First-principles data

Within r²SCAN+D3(BJ), titanium diselenide in R-3m, rhombohedral is found to have a cell volume V (hexagonal axes) of 202.4 Å³ and a number of formula units Z of 3. RuTi2 in I4/mmm, tetragonal was studied in r²SCAN-L, where its cell volume V equals 91.78 Å³ and its number of atoms in the cell equals 6. Within r2SCAN, ZrNi3P2 in C2/m, monoclinic is found to have a cell volume V (Z = 6) of 451.1 Å³. Within r2SCAN, Sn3Ge in P-4m2, tetragonal is found to have a cell volume V of 128.2 Å³ and a number of formula units Z of 1. Within r²SCAN+rVV10, BaMgS2 in Cmcm, orthorhombic is found to have a cell volume V of 416.0 Å³ and a number of formula units Z of 4. Nb16AgAu in C2/m was studied in r2SCAN, where its cell volume V equals 646.5 Å³ and its number of formula units Z equals 2. Ti8AgPdZn2 in I4/mmm was studied in r2SCAN, where its cell volume V equals 390.9 Å³ and its number of formula units Z equals 2. Within MACE-MPA-0 (machine-learned potential), Zn2SSe in R3m, rhombohedral is found to have a cell volume V (hexagonal axes) of 263.4 Å³, a number of atoms in the cell of 12 and a volume per atom of 21.95 Å³.